Crystal; Symmetry; Case; Theory; Remark; Result
Ba₂Pt₄InSn₃; P4̄m2, #115; -; DFT (r2SCAN); -; "reflectance (λ = 450 nm) 41 %; reflectance (λ = 550 nm) 63 %; reflectance (λ = 633 nm) 64 %; reflectance (λ = 650 nm) 64 %"
VMo₂NbC₄; Cmmm, #65; -; r²SCAN+SOC; doubtful: it includes the strain energy of another functional's geometry; enthalpy of formation -0.3 eV/atom
ordered Mg₀.₁₂₅Zn₀.₈₇₅Se; F4̄3m, #216; selenium antisite on the zinc site (SeZn), Wyck. 4b, frac. coords. 0.5 0.5 0.5; hybrid DFT (HSE06); -; "(-/2-) level relative to the valence band maximum 2.08 eV; (-/2-) level's depth below the conduction band minimum 0.41 eV"
CaCuIn3; I4mm; -; DFT (r2SCAN); -; "width of the photon-energy range with hyperbolic dispersion 0.00 eV; interband ε2 averaged over 800–2500 nm 18"